With r²SCAN, we obtain for Cu4SrF12 (Im-3) an interband ε2 at 0.5 eV of 0.58, an interband ε2 at 0.75 eV of 0.30, an interband ε2 at 1 eV of 0.19, an interband ε2 at 1.25 eV of 0.64, an interband ε2 at 1.5 eV of 3.4 and an interband ε2 at 2 eV of 1.7.

With r²SCAN+rVV10, we obtain for ordered Ga0.25Al0.75P (P2_1/c) a calculated VBM–CBM gap of 2.13 eV.

With r²SCAN, we obtain for Au3Ba8Si43 (R32) a mean net atomic charge of Ba from Bader analysis of 1.31 e, a mean net atomic charge of Au from Bader analysis of -1.20 e and a mean net atomic charge of Si from Bader analysis of -0.16 e.

Calculations on ZnIn2 (I4/mcm) with r²SCAN yield a calculated VBM–CBM gap of 0.00 eV.

Calculations on hole-type charge carriers in barite-type KClO4 with HSE06 + SOC (remark: The holes are so heavy that they may hop rather than move in bands, which the calculation assumes) yield a Seebeck coefficient at 300 K and a carrier concentration of 1e+18 cm⁻³ of 797 μV K⁻¹, a Seebeck coefficient at 300 K and a carrier concentration of 1e+19 cm⁻³ of 599 μV K⁻¹, a Seebeck coefficient at 300 K and a carrier concentration of 1e+20 cm⁻³ of 401 μV K⁻¹ and a Seebeck coefficient at 300 K and a carrier concentration of 1e+21 cm⁻³ of 209 μV K⁻¹.

Calculations on BaFeAl4 (Pmma) with r²SCAN yield a V/N of 21.1 Å3/atom.

Calculations on Mg6Sc5Y (Immm) with r²SCAN yield an average atomic basin volume of yttrium from Bader analysis of 22.6 Å³, an average atomic basin volume of scandium from Bader analysis of 18.5 Å³ and an average atomic basin volume of magnesium from Bader analysis of 28.9 Å³.

With HSE06 + SOC, we obtain for electron carriers in Ta4Ca3O12F2 (R-3m) a Seebeck coefficient at 300 K and a carrier concentration of 1e+18 cm⁻³ of -512 μV K⁻¹, a Seebeck coefficient at 300 K and a carrier concentration of 1e+19 cm⁻³ of -321 μV K⁻¹, a Seebeck coefficient at 300 K and a carrier concentration of 1e+20 cm⁻³ of -170 μV K⁻¹ and a Seebeck coefficient at 300 K and a carrier concentration of 1e+21 cm⁻³ of -70 μV K⁻¹.